First-principles data

* Mg3Zr2O7 (space group Cmcm): r²SCAN density 4.26 g cm⁻³, energy relative to competing phases 180 meV/atom, crystal binding energy relative to isolated atoms 6.21 eV atom⁻¹
* ZrNi$_{2}$Si$_{5}$ (space group #139): GGA-PBEsol electronic DOS in a window of about ±0.2 eV centered on the Fermi energy 0.607 states/eV per atom
* Mn3Pd7 (space group C2/m): Meep, on r²SCAN wire-grid polarizer extinction ratio at 248 nm 20.0 dB, TM transmittance of the wire-grid polarizer at 248 nm 45 %
* NbP$_{2}$ (space group #12): r²SCAN + SOC (remark: The undoped crystal's own electrons and holes change the coefficient by 10 μV/K or more up to 10²⁰ per cm³ at 300 K, up to 10²¹ at 600 K and up to 10²¹ at 900 K, and the second set's often at heavier doping and lower temperature too. Those values, of which some even have their sign reversed, hang on the overlap, and on giving electrons and holes the same relaxation time. r2SCAN can close a real gap. HSE06 gives these bands no gap) relaxation-time-normalized electrical conductivity of the undoped crystal along its most conductive axis at 300 K 41 ×10¹⁸ per Ω m s, relaxation-time-normalized electrical conductivity of the undoped crystal along its most conductive axis at 600 K 47 ×10¹⁸ per Ω m s, relaxation-time-normalized electrical conductivity of the undoped crystal along its most conductive axis at 900 K 57 ×10¹⁸ per Ω m s, second-highest principal conductivity over scattering time at 300 K without doping 14 ×10¹⁸ per Ω m s, second-highest principal conductivity over scattering time at 600 K without doping 17 ×10¹⁸ per Ω m s, second-highest principal conductivity over scattering time at 900 K without doping 25 ×10¹⁸ per Ω m s